First-principles data

compound & symmetry & functional & conventional cell volume [Å³] & number of atoms in the cell \\
\hline
TiPtSi2 & Pmmm & DFT-PBEsol & 55.69 & 4 \\